{"compound": "In7Bi", "space_group": "I4/mmm", "method": "r2SCAN meta-GGA", "interband ε2 (0.5 eV)": 214, "interband ε2 (0.75 eV)": 107, "interband ε2 (1 eV)": 62, "interband ε2 (1.25 eV)": 43, "interband ε2 (1.5 eV)": 34, "interband ε2 (2 eV)": 18}